DFT results

With MACE-MPA-0 (machine-learned potential), we obtain for Nb10CuRh [C2/m] a volume of the conventional unit cell of 416.3 Å³, a number of formula units Z of 2 and a volume per atom of 17.34 Å³. Calculations on antiperovskite Ti3InC [Pm-3m, cubic] with r²SCAN yield a volume of the conventional unit cell (5 atoms) of 75.80 Å³ and a volume per atom of 15.16 Å³. Calculations on fluorite-type Al2Cu [Fm-3m] with GGA-PBEsol yield a volume of the conventional unit cell of 187.3 Å³ and a number of atoms in the cell of 12. With MACE-MPA-0 (machine-learned potential), we obtain for tetragonal strontium aluminum tantalate [P4/mmm, tetragonal] a volume of the conventional unit cell of 124.5 Å³, a number of atoms in the cell of 10 and a volume per atom of 12.45 Å³.